Calculations on TmZnAl (space group P63/mmc) with hybrid DFT (HSE06) (remark: other calculations of this phase find no net moment) yield a total magnetic moment per formula unit of 1.24 μB.
With LDA+SOC, we obtain for Mn3WO6 (space group R-3) (remark: not the ground state) a total magnetic moment per formula unit of 14.98 μB.
Calculations on Zn3SnGe2Sb2Te2 (space group I-4m2) with r2SCAN+rVV10 yield a total magnetic moment per formula unit of 0.00 μB.
With DFT (r2SCAN), we obtain for Ba7Ru4O15Cl2 (space group R-3m) a total magnetic moment per formula unit of 2.00 μB.